formula; space group; system; functional; remark; result
monoclinic Tl3CrSe3; #11; -; r²SCAN+rVV10; -; "6s-projected electron count per Tl site in the occupied bands 1.8; barycentre of the filled part of the Tl 6s band referenced to the valence band edge Ev -5.32 eV; 6p-projected electron count per Tl site in the occupied bands 1.1; 3d-projected electron count per Cr site in the occupied bands 4.7; barycentre of the filled part of the Cr 3d band referenced to the valence band edge Ev -2.45 eV; 4p-projected electron count per Se site in the occupied bands 4.6"
Rb2PbRhCl8; P-1; -; r²SCAN+rVV10; -; atomic volume 30.6 Å^3/atom
LaRhC2; P41; holes; HSE06 with spin–orbit coupling; -; "absolute Seebeck coefficient S(T = 600 K) at doping level N = 1e+18 cm⁻³ 63 μV K⁻¹; absolute Seebeck coefficient S(T = 600 K) at doping level N = 1e+19 cm⁻³ 108 μV K⁻¹; absolute Seebeck coefficient S(T = 600 K) at doping level N = 1e+20 cm⁻³ 220 μV K⁻¹; absolute Seebeck coefficient S(T = 600 K) at doping level N = 1e+21 cm⁻³ 69 μV K⁻¹"
bixbyite In2O3; Ia-3; interstitial Cl; r²SCAN with HSE06 band edges; further charges may be stable; "zero-phonon transition energy for hole capture by the q = -1 defect 1.81 eV; lattice relaxation energy for hole capture by the -1 charge state 0.70 eV; average phonon energy for hole capture in charge state -1 30 meV; lower-bound Huang-Rhys factor for capture of a hole by the defect with charge -1 23.0; classical hole capture barrier (q = -1) 0.44 eV; luminescence band maximum for radiative capture of a hole by the defect with charge -1 1.11 eV"
tetragonal In3Sn; #139; -; r2SCAN meta-GGA; -; E_form 0.06 eV/atom
rhombohedral Hf3TiS8; #166; -; r2SCAN meta-GGA; -; "ρ 5.244 g/cm³; average nearest-neighbor distance 2.489 Å; a-axis length 7.285 Å; cell parameter along the c axis 17.36 Å; average distance between Ti and its 6 nearest neighbours 2.455 Å; average distance between Hf and its 6 nearest neighbours 2.536 Å"
hexagonal TiTa4B10; #191; -; r2SCAN meta-GGA; -; net magnetization 0.00 μB per atom
tetragonal La8Sb5Se; #82; -; r²SCAN+rVV10; -; "zz component of the Se electric-field-gradient tensor in its principal axis system 6.36 ×10²¹ V/m²; (Vxx − Vyy)/Vzz at the Se site 0.00"